Calculated properties

Ga2GeS4 (space group Cccm)
functional: r²SCAN
hole mass (along c): 0.27 m_e
hole mass (along b): 1.1 m_e
hole mass (along a): 2.1 m_e